Simulation summary

Compound; Symmetry; Functional; Cell volume V (56 atoms) [Å³]; Volume per atom [Å³]
spinel cadmium chromium sulfide; Fd-3m, No. 227; r2SCAN; 1088; 19.43